DFT results

KGaPu2Cl8 (space group P2/m) by HSE06 => calculated lowest direct bandgap 2.88 eV
monoclinic As2K3S8Sm (space group C2/c, No. 15) by MS2 => E_form -1.04 eV atom⁻¹
orthorhombic Al2GaN4Y (space group Pmm2, No. 25), under uniaxial strain of +3.6% in the [010] direction by r²SCAN+D3(BJ)-ATM => lowest zone-center optical phonon frequency (negative if imaginary) 139.7 cm⁻¹, mean clamped-ion dielectric constant 5.449, static refractive index n(0) averaged over directions 2.334
orthorhombic CdPtRb2 (space group Cmcm, No. 63), (011) face by r²SCAN (remark: perhaps lowered by a distortion) => surface energy σ 0.29 J/m^2
monoclinic As2CuO7Sc (space group C2, No. 5), holes by r²SCAN + SOC (remark: The undoped crystal's own electrons and holes change the coefficient by 10 μV/K or more up to 10¹⁹ per cm³ at 600 K and up to 10²⁰ at 900 K, and the second set's often at heavier doping and lower temperature too. Those values, of which some even have their sign reversed, hang on the gap, and on giving electrons and holes the same relaxation time. r2SCAN usually makes a gap too narrow. HSE06 gives these bands a gap of 2.11 eV; The holes are so heavy that they may hop rather than move in bands, which the calculation assumes) => (S²σ/τ)_max at room temperature 12 ×10¹⁰ W/(m K² s), (S²σ/τ)_max at T = 600 K 12 ×10¹⁰ W/(m K² s), (S²σ/τ)_max at T = 900 K 8.8 ×10¹⁰ W/(m K² s)
orthorhombic BaCuGe2SiSr (space group Fmmm, No. 69) by r²SCAN => 5d-projected local density of states at the Fermi level per eV per barium atom 0.17, 4d-projected local density of states at the Fermi level per eV per strontium atom 0.20, 3d-projected local density of states at the Fermi level per eV per copper atom 0.044, 4s-projected local density of states at the Fermi level per eV per germanium atom 0.004, 4p-projected local density of states at the Fermi level per eV per germanium atom 0.17, 3p-projected local density of states at the Fermi level per eV per silicon atom 0.14
triclinic AgGaS5Zn3 (space group P1, No. 1), (021) face, outermost layer AgZn3GaS4, subsurface S, from the bulk band edges by HSE06 => surface IP 6.51 eV
Ca2Pd5Zn2Ga (space group P4/mbm) by r²SCAN => absorption cross section per unit volume of a small sphere in water from 400 to 700 nm 23 μm²/μm³, absorption cross section per unit volume of a small sphere in water from 700 to 1350 nm 4.4 μm²/μm³
L12 InPt3, under uniaxial strain of +2.4% in the [001] direction by r²SCAN => lowest zone-center optical phonon frequency (negative if imaginary) 93.32 cm⁻¹
CoCrF6 (space group P-1), at 300 K by r²SCAN+U => cubic anharmonic force as a percentage of the harmonic force at classical thermal displacements 19, Γ_4ph as a percentage of Γ_total for heat-carrying phonons 8, coherences' conductivity κC as a percentage of total lattice thermal conductivity 5
orthorhombic Br5Sn2Tl (space group Pna21, No. 33), (011) face by r²SCAN+rVV10 => surface energy σ 0.20 J/m^2
rhombohedral Se2SnTi (space group R-3m, No. 166) by r²SCAN => average volume per atom 24.2 Å³/atom
tetragonal ClCs2N3 (space group P4/mbm, No. 127) by r²SCAN+rVV10 => energy above the convex hull 1 meV/atom, E_coh 3.82 eV atom⁻¹, ρ_calc 3.77 g/cc
Ac3Be2CrO8 (space group P-3m1) by r²SCAN+U shifted to the HSE06 gap => refractive index at 589 nm (E ⊥ c) 2.02, RI at 589 nm (along c) 2.06
Rb2TbScTe4 (space group P2/m), Te vacancy, site 2n at 0.28 0.5 0.31 by r²SCAN+rVV10 with HSE06 band edges (remark: further charges may be stable) => photoluminescence linewidth at room temperature for recombination of a valence-band hole with the defect in charge state +1 0.40 eV
tetragonal BiCs2Mg2Sb (space group P4mm, No. 99) by r²SCAN+rVV10 => per-atom electron population of the occupied Cs(5p) states 6.0, occupied Cs 5p band center relative to the valence band maximum -9.64 eV, per-atom electron population of the occupied Bi(6s) states 1.8, occupied Bi 6s band center relative to the valence band maximum -10.02 eV, per-atom electron population of the occupied Bi(6p) states 4.8, occupied Bi 6p band center relative to the valence band maximum -1.37 eV
tetragonal AuCuGe2Sr (space group I-4m2, No. 119), (100) face, d_slab = 6.5 Å by LDA (remark: doubtful: it includes the strain energy of another functional's geometry) => surface energy σ 1.25 J/m^2
orthorhombic Al4Nb3Ti (space group Pmn21, No. 31) by r²SCAN => elastic constant C11 253 GPa, elastic constant C12 98.5 GPa, elastic constant C13 96.7 GPa, elastic constant C22 242 GPa, elastic constant C23 79.0 GPa, elastic constant C33 257 GPa
Ta6FeAl (space group Pm-3) by r²SCAN + SOC => orbital moment of Fe for a-axis magnetisation 0.068 μ_B
orthorhombic OSbSc2 (space group Pmmn, No. 59) by r²SCAN => 3d-projected local density of states at the Fermi level per eV per scandium atom 0.70, 5s-projected local density of states at the Fermi level per eV per antimony atom 0.006, 5p-projected local density of states at the Fermi level per eV per antimony atom 0.081, 2p-projected local density of states at the Fermi level per eV per oxygen atom 0.029
Cu2BeSnSe4 (space group I-4), self-trapped electron by r²SCAN (remark: no self-trapped carrier was found) => trapping energy E_trap 0.00 eV
AgScInAl (space group Pmmm), +1.5% uniaxial strain along [010] by SCAN+rVV10 => D(E) averaged from about 0.2 eV below to about 0.2 eV above EF 0.489 states/eV per atom, average Fermi velocity 6.563 10⁵ m/s, E(ε) − E(0) 1.333 meV/atom, uniaxial tensile stress (negative in compression) 1.796 GPa
orthorhombic Au2Cs2Te4Ti (space group C222, No. 21) by r²SCAN+rVV10 => average volume per atom 34.0 Å³/atom
tetragonal Ag2Au9Zn (space group P4/mmm, No. 123) by r²SCAN => 450 nm reflectance 42 %, 550 nm reflectance 76 %, 633 nm reflectance 90 %, 650 nm reflectance 90 %
cubic B3Ca4LiN6 (space group Im-3m, No. 229), (100) face by r²SCAN => surface IP 2.36 eV
Ir8Mo, (100) film, slab thickness ca. 8 Å, Miller indices {110} referred to the underlying cubic lattice by GGA-PBEsol => work function 4.95 eV
orthorhombic MgNi6Sc5 (space group Immm, No. 71) by r²SCAN => ωp 4.80 eV, Fermi-surface rms average of vF 4.67 ×10⁵ m/s, ρλ 10.5 ×10⁻¹⁶ Ω m², ħω_p,min 4.46 eV, plasma frequency along the direction where it is highest 5.39 eV, resistivity scaling figure of merit ρλ for the best axis 8.66 ×10⁻¹⁶ Ω m²
tetragonal Fe4Si3Ti (space group P4/mmm, No. 123), +1% (001) biaxial strain by r²SCAN => lattice parameter a 3.966 Å, lattice parameter c 5.525 Å, ρ_calc 6.794 g/cc, mean NN distance 2.402 Å, minimum first-shell coordination distance d_min of Ti 2.446 Å, longest Ti bond length in the first coordination shell 2.446 Å
tetragonal GeRaTe4Tl2 (space group P-421c, No. 114) by r²SCAN => magnetic moment 0.00 μB per atom
monoclinic Br2NbSe2 (space group C2/m, No. 12), sheet, N = 2 layers by r²SCAN+D3(BJ)-ATM => cleavage energy Ecl 0.22 J/m^2
W4Mo5Cr (space group P4/mmm) by r²SCAN => 450 nm reflectance 58 %, 550 nm reflectance 57 %, 633 nm reflectance 59 %, 650 nm reflectance 59 %
monoclinic GaIn2Se3 (space group C2/m, No. 12), neutral In vacancy (V_In) (next to 1 In and 3 Se), supercell size: 36 atoms, reference: pure elements by r²SCAN+D3(BJ)-ATM (remark: doubtful: it includes the strain energy of another functional's geometry) => ΔEf 3.31 eV